formula	space group	theory	remark	K/G	longitudinal wave velocity [km/s]	vt [km/s]	average acoustic velocity [km/s]	Debye temperature θD [K]	minimal lattice thermal conductivity (k_min) [W/m-K]	measured
orthorhombic KAgCO3 (silver potassium carbonate)	No. 73	r2SCAN	-	2.28	3.96	2.08	2.33	285	0.77	-
SrMn2V2O8	I41cd	r²SCAN+U	-	2.12	5.61	3.02	3.37	428	1.2	-
hexagonal Ca6CrN5	No. 193	r2SCAN	-	2.49	6.57	3.36	3.76	435	1.1	-
rhombohedral LaZr2Zn9	No. 166	r2SCAN	metallic, and in good metals electrons carry most of the heat	1.74	4.82	2.75	3.06	353	0.87	-
ilmenite-type manganese metastannate	-	r²SCAN+U	-	2.80	6.21	3.06	3.43	445	1.3	-
orthorhombic CaPd3P	No. 41	r2SCAN	metallic, and in good metals electrons carry most of the heat	3.40	4.56	2.10	2.36	269	0.71	-
Mg6CoVO8	P4/mmm	r²SCAN+U	-	1.40	8.95	5.42	5.99	842	2.5	-
orthorhombic NbMo6Cr	No. 38	r2SCAN	metallic, and in good metals electrons carry most of the heat	2.13	6.40	3.44	3.84	459	1.2	-
tetragonal Y2RuCu	No. 123	r2SCAN	metallic, and in good metals electrons carry most of the heat	2.32	4.50	2.36	2.63	288	0.69	-
monoclinic Cu2(CH4N2S)(CN)2	No. 4	r2SCAN	-	2.39	3.67	1.90	2.13	276	0.79	-
trigonal YFeSbO6	No. 149	r²SCAN+U	-	2.20	6.70	3.57	3.98	513	1.4	-
orthorhombic Ti3V2Al3	No. 71	r2SCAN	metallic, and in good metals electrons carry most of the heat	2.32	6.55	3.43	3.83	457	1.2	-
monoclinic TiSnS3	No. 11	r²SCAN+rVV10	metallic, and in good metals electrons carry most of the heat	1.86	3.94	2.21	2.46	263	0.60	-
C36 HfZn2	-	r2SCAN	metallic, and in good metals electrons carry most of the heat	1.62	4.59	2.67	2.96	349	0.87	HfZn2 (cubic Laves, MgCu2 type, Fd-3m): Debye temperature = 289 K (calorimetric, low-temperature heat capacity)
orthorhombic BaCa2Zn2	No. 65	r2SCAN	metallic, and in good metals electrons carry most of the heat	1.93	3.29	1.82	2.03	187	0.37	-
rhombohedral Ag6ZrF12	No. 148	r2SCAN	metallic, and in good metals electrons carry most of the heat	6.14	3.63	1.33	1.51	181	0.57	-